We ran r2SCAN+rVV10 with HSE06 band edges on TiN(001) on ThO2(111) (fluorite structure) and found that its electron barrier is 1.64 eV.

When mobile holes (h⁺) in Ag3 P1 Te4 [Pmn21] is calculated with r2SCAN+SOC (remark: The undoped crystal's own electrons and holes change the coefficient by 10 μV/K or more up to 10¹⁸ per cm³ at 300 K, up to 10¹⁹ at 600 K and up to 10²⁰ at 900 K, and the second set's often at heavier doping and lower temperature too. Those values hang on the gap, and on giving electrons and holes the same relaxation time. r2SCAN usually makes a gap too narrow. HSE06 gives these bands a gap of 0.52 eV), the Seebeck coefficient at 900 K (doping 1e+19 per cm³) is 46 μV/K, the Seebeck coefficient at 900 K (doping 1e+20 per cm³) is 171 μV/K and the Seebeck coefficient at 900 K (doping 1e+21 per cm³) is 103 μV/K.